Computed values

BiYO₂Te in #107 / SevenNet-l3i5 (machine-learned potential) / volume of the conventional unit cell: 204.5 Å³ / number of formula units Z: 2
perovskite BaZrS₃ in #62 / DFT (PBE) / volume of the conventional unit cell (Z = 4): 505.2 Å³